DFT results

* In3VO6 [Ia-3], temperature: 300: r²SCAN+U Γ_4ph/Γ_total of heat-carrying phonons at room temperature (r2SCAN+U, BTE) 2.0 %, r2SCAN+U BTE phonon MFP at 50% thermal conductivity accumulation at room temperature 6.2 nm